DFT results

Compound & Space group & Theory & Incompressibility [GPa] & expt. \\
\hline
KAsClF3 & P-1 & r²SCAN & 18 & - \\
RhV$_{8}$ & R$\bar{3}$ & r²SCAN & 210 & - \\
GaIn$_{3}$Ti$_{4}$ & P4/mmm & r²SCAN & 103 & - \\
Zr$_{4}$B$_{2}$C$_{2}$O & P$\bar{3}$m1 & GGA-PBEsol & 228 & - \\
BaNb2F6 & P-31m & PET-MAD-S 1.6 (machine-learned potential) & 79 & - \\
CaZn2 & Imma & MS2 & 51 & - \\
CaLiP$_{3}$O$_{9}$ & P$\bar{1}$ & r²SCAN & 55 & - \\
rocksalt lithium bromide & - & optB86b-vdW & 28 & bulk modulus 23.8 GPa (rocksalt, 293 K) \\
Sn$_{3}$BaS$_{4}$ & Cmmm & GGA-PBEsol & 57 & - \\
CuScMg$_{2}$ & I4/mmm & PET-OMat-S (machine-learned potential) & 53 & - \\
NbBiNa$_{2}$O$_{6}$ & R3 & r²SCAN & 133 & - \\
ZnNi$_{3}$Pr$_{4}$ & Pmm2 & r²SCAN & 59 & - \\
C$_{12}$H$_{10}$O$_{2}$PbS$_{2}$ & P2$_{1}$/c & r²SCAN+rVV10 & 27 & - \\
Ga$_{6}$Fe$_{6}$Hf & Immm & r²SCAN & 137 & - \\
AuCu$_{3}$F$_{8}$ & P$\bar{1}$ & r²SCAN & 27 & - \\
AlB2-type Ga$_{2}$Ba & P6/mmm & r²SCAN & 41 & - \\
Ti$_{4}$As$_{3}$ & I$\bar{4}$3d & r²SCAN & 141 & - \\
Ga$_{3}$Rh$_{4}$Ge & P4/mmm & GGA-PBEsol & 207 & - \\
In$_{4}$La$_{9}$ & I4/m & r²SCAN & 37 & - \\
zincblende gallium mononitride & F$\bar{4}$3m & r²SCAN & 195 & GaN (hexagonal, P63mc): bulk modulus 210 GPa (Voigt average of measured single-crystal stiffnesses) \\
β-wolfram & - & r²SCAN & 318 & W (bcc, Im-3m): bulk modulus 308 GPa \\
SnTi$_{6}$Sb$_{2}$ & P$\bar{6}$2m & PET-OMAD-S (machine-learned potential) & 113 & - \\
Y(CH$_{3}$ON)$_{2}$(HCO$_{2}$)$_{3}$ & C2 & r²SCAN & 38 & - \\
KSc(C$_{2}$O$_{4}$)$_{2}$·2H$_{2}$O & P6$_{2}$22 & r²SCAN+rVV10 & 46 & - \\